First-principles data

Compound  Symmetry  Method  Remark  Result
zinc-blende InAs  -  r2SCAN+D3  -  cell volume V 224.7 Å³; number of formula units Z 4; volume per atom 28.09 Å³
tetragonal Mg₂Cd₃S₄Te  I4̄m2, no. 119  DFT (PBEsol)  -  cell volume V (20 atoms) 509.5 Å³
L10 NiFe  -  r2SCAN meta-GGA  -  cell volume V 22.34 Å³; number of formula units Z 1
Ta8SbSe  Pmm2  r2SCAN meta-GGA  -  cell volume V 372.8 Å³; number of atoms in the cell 20; volume per atom 18.64 Å³
orthorhombic CaFeOS  Cmc2₁, no. 36  r2SCAN meta-GGA  -  cell volume V (Z = 4) 281.3 Å³
cubic Rb₃LiI₄  Pm3̄m, no. 221  rev-vdW-DF2  -  cell volume V 364.8 Å³; number of formula units Z 1
tetragonal SnGe₇  I4̄2m, no. 121  BEEF-vdW  -  cell volume V 413.6 Å³; number of atoms in the cell 16
triclinic YZn₂Ga₃  P1̄, no. 2  r2SCAN meta-GGA  -  cell volume V 222.5 Å³; number of atoms in the cell 12; volume per atom 18.54 Å³
monoclinic RuAs₄  P2₁/c, no. 14  PET-MAD-S 1.6 (machine-learned potential)  -  cell volume V (Z = 2) 189.1 Å³; volume per atom 18.91 Å³
BaSnN2  I-42d  DFT (PBEsol)  -  cell volume V 289.8 Å³; number of formula units Z 4
rock-salt VC  -  DFT (PBEsol)  -  cell volume V 69.89 Å³; number of formula units Z 4
tetragonal HfTiN₂  I4₁/amd, no. 141  SevenNet-0 (machine-learned potential)  -  cell volume V (16 atoms) 172.2 Å³; volume per atom 10.76 Å³
tetragonal YTi₂Al₄  I4/mmm, no. 139  SOGGA  -  cell volume V (Z = 2) 250.7 Å³
hexagonal MgSe  P6₃mc, no. 186  PET-OMat-S (machine-learned potential)  -  cell volume V 539.6 Å³; number of formula units Z 10
PbNiC2O6  R-3m  MACE-MPA-0 (machine-learned potential)  -  cell volume V (hexagonal axes) 353.2 Å³; number of atoms in the cell 30
orthorhombic Pd₃Cu  Cmmm, no. 65  MEAM (force field)  -  cell volume V 110.7 Å³; number of atoms in the cell 8
tetragonal La₃LuLi₄O₄  I4mm, no. 107  r2SCAN meta-GGA  -  cell volume V (Z = 2) 571.3 Å³
tetragonal GeSi₂N₄  I4̄2d, no. 122  DFT (PBEsol)  -  cell volume V 284.1 Å³; number of atoms in the cell 28
trigonal MoHf₂C₃  P3m1, no. 156  WC  -  cell volume V 87.15 Å³; number of atoms in the cell 6
KCrS2  R-3m  r2SCAN meta-GGA  -  cell volume V (hexagonal axes) 244.9 Å³; number of atoms in the cell 12
tetragonal Ir₂AgZn₅  I4/mmm, no. 139  DFT (PBEsol)  -  cell volume V 220.7 Å³; number of atoms in the cell 16
HfZrO4  Pc  BEEF-vdW  -  cell volume V (12 atoms) 143.2 Å³
tetragonal Ni₅InTe  P4/mmm, no. 123  r2SCAN meta-GGA  -  cell volume V (7 atoms) 97.79 Å³
cubic Cs₂LiFeCl₆  Fm3̄m, no. 225  HSE06 hybrid DFT  not the ground state  cell volume V (Z = 4) 1065 Å³
hexagonal NaSnN  P6₃mc, no. 186  DFT (PBEsol)  -  cell volume V 104.0 Å³; number of atoms in the cell 6
tetragonal CsAgHgSe₂  I4̄m2, no. 119  PET-OMat-S+D3(BJ) (machine-learned potential)  -  cell volume V 284.0 Å³; number of formula units Z 2
hcp Au  P6₃/mmc, no. 194  PET-OMat-S (machine-learned potential)  -  cell volume V 35.95 Å³; number of atoms in the cell 2
orthorhombic Ge₃C₂  Imm2, no. 44  DFT-LDA  -  cell volume V (20 atoms) 270.5 Å³
tetragonal ZrNi₂B₂  I4/mmm, no. 139  DFT (PBEsol)  -  cell volume V (10 atoms) 101.4 Å³
rhombohedral Ag₂SiTeO₆  R3, no. 146  DFT (PBEsol)  -  cell volume V (hexagonal axes, Z = 3) 366.5 Å³
tetragonal Na₃CrO₄  I4̄2m, no. 121  r2SCAN meta-GGA  -  cell volume V (Z = 2) 232.6 Å³
orthorhombic Ba₃HfTi₂O₉  Cmm2, no. 35  rVV10  -  cell volume V (30 atoms) 417.6 Å³